{"compound": "triclinic O11Si4V2", "space_group": "#2", "method": "r2SCAN+U", "highest phonon frequency [cm-1]": 1281, "highest longitudinal phonon frequency at gamma [cm-1]": 1278, "mean phonon frequency [cm-1]": 511, "Debye temperature of the mean phonon frequency [K]": 980, "widest phonon gap [cm-1]": 43, "zero point energy [meV/atom]": 95.0}
{"compound": "α-gadolinium pyrosilicate", "method": "r²SCAN", "highest phonon frequency [cm-1]": 1070, "highest longitudinal phonon frequency at gamma [cm-1]": 1069, "mean phonon frequency [cm-1]": 440, "Debye temperature of the mean phonon frequency [K]": 844, "widest phonon gap [cm-1]": 99, "zero point energy [meV/atom]": 81.8}
{"compound": "trigonal Ba3CoO9Ru2", "space_group": "#164", "method": "r2SCAN+U", "highest phonon frequency [cm-1]": 713, "mean phonon frequency [cm-1]": 302, "Debye temperature of the mean phonon frequency [K]": 580, "widest phonon gap [cm-1]": 51, "zero point energy [meV/atom]": 56.2, "isochoric specific heat at 298 K [J/(g K)]": 0.375}
{"compound": "orthorhombic AuGeS", "space_group": "#31", "method": "r²SCAN", "highest phonon frequency [cm-1]": 316, "mean phonon frequency [cm-1]": 158, "Debye temperature of the mean phonon frequency [K]": 302, "widest phonon gap [cm-1]": 28, "zero point energy [meV/atom]": 29.3, "isochoric specific heat at 298 K [J/(g K)]": 0.234}
{"compound": "Ca2Sn3O8", "space_group": "P63mc", "method": "r²SCAN", "highest phonon frequency [cm-1]": 662, "highest longitudinal phonon frequency at gamma [cm-1]": 662, "mean phonon frequency [cm-1]": 351, "Debye temperature of the mean phonon frequency [K]": 674, "widest phonon gap [cm-1]": 16, "zero point energy [meV/atom]": 65.3}
{"compound": "monoclinic BaNpO8P2", "space_group": "#15", "method": "r²SCAN", "highest phonon frequency [cm-1]": 1133, "highest longitudinal phonon frequency at gamma [cm-1]": 1131, "mean phonon frequency [cm-1]": 453, "Debye temperature of the mean phonon frequency [K]": 868, "widest phonon gap [cm-1]": 298, "zero point energy [meV/atom]": 84.2}
{"compound": "orthorhombic Ca3MgSn2", "space_group": "#72", "method": "r²SCAN", "highest phonon frequency [cm-1]": 257, "mean phonon frequency [cm-1]": 136, "Debye temperature of the mean phonon frequency [K]": 260, "widest phonon gap [cm-1]": 0, "zero point energy [meV/atom]": 25.3, "isochoric specific heat at 298 K [J/(g K)]": 0.376}
{"compound": "rhombohedral FeO6RhSr3", "space_group": "#167", "method": "r2SCAN+U", "highest phonon frequency [cm-1]": 628, "mean phonon frequency [cm-1]": 300, "Debye temperature of the mean phonon frequency [K]": 575, "widest phonon gap [cm-1]": 26, "zero point energy [meV/atom]": 55.7, "isochoric specific heat at 298 K [J/(g K)]": 0.436}